CuFe2InSe4 [No. 121]; r2SCAN meta-GGA; energy above hull (E_hull) 55 meV atom⁻¹; atomization energy per atom 3.65 eV/atom; density 5.36 g cm⁻³
SnICl [Pnma]; r²SCAN+rVV10; energy above hull (E_hull) 0.0 meV atom⁻¹; atomization energy per atom 2.97 eV/atom; density 4.93 g cm⁻³; ΔHf (incl. SOC) -0.874 eV/atom
SnNb(PO4)2 [No. 12]; r2SCAN meta-GGA; energy above hull (E_hull) 83 meV atom⁻¹; atomization energy per atom 5.56 eV/atom; density 4.06 g cm⁻³; ΔHf (incl. SOC) -2.296 eV/atom
La2SF4 [No. 136]; r2SCAN meta-GGA; energy above hull (E_hull) 6 meV atom⁻¹; atomization energy per atom 6.10 eV/atom; density 5.73 g cm⁻³
C10H12BrNO4 [No. 2]; r²SCAN+rVV10; energy above hull (E_hull) 389 meV atom⁻¹; atomization energy per atom 4.58 eV/atom; density 1.77 g cm⁻³
RbPmMgBr6 [No. 163]; r²SCAN+rVV10 (remark: 4f levels left out); energy above hull (E_hull) 53 meV atom⁻¹; density 3.76 g cm⁻³
C10H9O3N2Cl·H2O [No. 1]; r²SCAN+rVV10; energy above hull (E_hull) 255 meV atom⁻¹; atomization energy per atom 4.82 eV/atom; density 1.64 g cm⁻³
Na2Ba4Tc2O11 [No. 38]; r2SCAN meta-GGA; energy above hull (E_hull) 0.0 meV atom⁻¹; atomization energy per atom 5.22 eV/atom; density 5.51 g cm⁻³
Rb2CuF4 [No. 64]; r2SCAN meta-GGA; energy above hull (E_hull) 0.0 meV atom⁻¹; atomization energy per atom 3.82 eV/atom; density 4.32 g cm⁻³
Sr4AsBr5 [No. 12]; r²SCAN+rVV10; energy above hull (E_hull) 20 meV atom⁻¹; atomization energy per atom 4.00 eV/atom; density 3.87 g cm⁻³
Tl2MgGeSe4 [No. 121]; r²SCAN+rVV10; energy above hull (E_hull) 0.0 meV atom⁻¹; atomization energy per atom 3.38 eV/atom; density 6.43 g cm⁻³; ΔHf (incl. SOC) -0.664 eV/atom
C11H11N9O3 [No. 2]; r²SCAN+rVV10; energy above hull (E_hull) 229 meV atom⁻¹; atomization energy per atom 4.94 eV/atom; density 1.70 g cm⁻³
Sr5TeSe4 [No. 87]; r²SCAN+rVV10; energy above hull (E_hull) 18 meV atom⁻¹; atomization energy per atom 4.60 eV/atom; density 4.61 g cm⁻³; ΔHf (incl. SOC) -2.298 eV/atom
C6H10N2O2 [P-1]; r²SCAN+rVV10; energy above hull (E_hull) 115 meV atom⁻¹; atomization energy per atom 4.60 eV/atom; density 1.49 g cm⁻³
CsTiSe3 [P-1]; r²SCAN+rVV10; energy above hull (E_hull) 10 meV atom⁻¹; atomization energy per atom 4.07 eV/atom; density 4.51 g cm⁻³
GeNb(PO4)3 [No. 161]; r2SCAN meta-GGA; energy above hull (E_hull) 1 meV atom⁻¹; atomization energy per atom 5.61 eV/atom; density 3.33 g cm⁻³
RaY2CoO5 [Immm]; r²SCAN+U; energy above hull (E_hull) 0.0 meV atom⁻¹; density 7.09 g cm⁻³; ΔHf (incl. SOC) -3.096 eV/atom
tetraphosphorus trisulfide diiodide [No. 122]; r²SCAN+rVV10; energy above hull (E_hull) 0.0 meV atom⁻¹; atomization energy per atom 3.08 eV/atom; density 3.06 g cm⁻³; ΔHf (incl. SOC) -0.149 eV/atom
CaMgOS [Pca21]; r2SCAN meta-GGA; energy above hull (E_hull) 128 meV atom⁻¹; atomization energy per atom 4.99 eV/atom; density 2.59 g cm⁻³
KYTeS [No. 160]; r²SCAN+rVV10; energy above hull (E_hull) 39 meV atom⁻¹; atomization energy per atom 4.61 eV/atom; density 3.99 g cm⁻³; ΔHf (incl. SOC) -1.893 eV/atom
CaRuF6 [No. 149]; r2SCAN meta-GGA; energy above hull (E_hull) 0.0 meV atom⁻¹; atomization energy per atom 4.54 eV/atom; density 3.65 g cm⁻³
Cs2Li2PbBr6 [No. 12]; r²SCAN+rVV10; energy above hull (E_hull) 65 meV atom⁻¹; atomization energy per atom 3.15 eV/atom; density 4.03 g cm⁻³; ΔHf (incl. SOC) -1.591 eV/atom
C3HI2NS [P21/c]; r²SCAN+rVV10; energy above hull (E_hull) 386 meV atom⁻¹; atomization energy per atom 4.25 eV/atom; density 3.29 g cm⁻³; ΔHf (incl. SOC) 0.289 eV/atom
BaMnF6 [No. 166]; r²SCAN+U; energy above hull (E_hull) 0.0 meV atom⁻¹; density 4.61 g cm⁻³; vs experiment: density 4.58 g/cm³ (BaGeF6 type, X-ray density)
K2NpCl6 [No. 12]; r²SCAN+rVV10; energy above hull (E_hull) 12 meV atom⁻¹; atomization energy per atom 3.92 eV/atom; density 3.31 g cm⁻³; ΔHf (incl. SOC) -2.292 eV/atom
HgCd2O2Cl2 [No. 12]; r2SCAN meta-GGA; energy above hull (E_hull) 0.0 meV atom⁻¹; atomization energy per atom 2.67 eV/atom; density 6.34 g cm⁻³; ΔHf (incl. SOC) -1.116 eV/atom
Li4CuNpO6 [C2]; r2SCAN meta-GGA; energy above hull (E_hull) 50 meV atom⁻¹; atomization energy per atom 4.90 eV/atom; density 6.05 g cm⁻³; ΔHf (incl. SOC) -2.291 eV/atom
HgVCl2 [No. 164]; r²SCAN+U+rVV10; energy above hull (E_hull) 61 meV atom⁻¹; density 5.44 g cm⁻³; ΔHf (incl. SOC) -1.136 eV/atom
FrGdHgS3 [No. 63]; r²SCAN+rVV10; energy above hull (E_hull) 0.0 meV atom⁻¹; density 6.44 g cm⁻³; ΔHf (incl. SOC) -1.501 eV/atom
Tl6SCl4 [No. 128]; r²SCAN+rVV10; energy above hull (E_hull) 0.0 meV atom⁻¹; atomization energy per atom 3.04 eV/atom; density 7.34 g cm⁻³; ΔHf (incl. SOC) -0.920 eV/atom; vs experiment: Tl6SCl4 (phase not stated): formation enthalpy -928.1 kJ/mol (298 K, EMF)
CuAuAl2S4 [No. 121]; r2SCAN meta-GGA; energy above hull (E_hull) 99 meV atom⁻¹; atomization energy per atom 4.10 eV/atom; density 4.71 g cm⁻³; ΔHf (incl. SOC) -0.811 eV/atom
Tl2BaCaI6 [R3]; r²SCAN+rVV10; energy above hull (E_hull) 73 meV atom⁻¹; atomization energy per atom 3.19 eV/atom; density 4.81 g cm⁻³; ΔHf (incl. SOC) -1.359 eV/atom